Simulation summary

Task: estimate the r²SCAN+rVV10 result for ScInN2 in R-3m.
Answer: unit cell volume (hexagonal axes) 143.0 Å³, number of atoms in the cell 12 and volume per atom 11.92 Å³

Q: What does DFT (PBEsol) give for ZnGeHfSnO6 in R3?
A: The unit cell volume (hexagonal axes, 30 atoms) is 361.5 Å³ and the volume per atom is 12.05 Å³.

Q: What does WC give for SrCd₂N₂ in P3̄m1, #164?
A: The unit cell volume (5 atoms) is 80.71 Å³.

Task: estimate the SevenNet-l3i5 (machine-learned potential) result for AgYAl₄ in Immm, #71 (remark: doubtful: it relaxed to a cell whose proportions differ from the given one's by over 8%).
Answer: unit cell volume (12 atoms) 239.7 Å³

Task: estimate the r2SCAN meta-GGA result for FeNiSn4 in P4/mcc.
Answer: unit cell volume (12 atoms) 228.0 Å³ and volume per atom 19.00 Å³

Q: What does PET-OMAD-S (machine-learned potential) give for InP in P42/mnm?
A: The unit cell volume (8 atoms) is 214.5 Å³ and the volume per atom is 26.82 Å³.

Task: estimate the r2SCAN meta-GGA result for BaSnRuO₅ in P1̄, #2.
Answer: unit cell volume (Z = 4) 445.8 Å³

Q: What does DFT (PBEsol) give for CuNiSeTe in R3m, #160?
A: The unit cell volume (hexagonal axes) is 204.9 Å³ and the number of formula units Z is 3.